DFT results

[rMS-RPBEl] Bi2TeO6 in No. 68: heat of formation = -0.89 eV per atom